We ran vdW-DF-C09 on rhombohedral AuLaO₂ (#166) and found that its unit cell volume (hexagonal axes) is 230.3 Å³ and its number of atoms in the cell is 12.
When monoclinic CrO₄Rh (#14) is calculated with r2SCAN+U, the unit cell volume is 119.8 Å³, the number of atoms in the cell is 12 and the volume per atom is 9.980 Å³.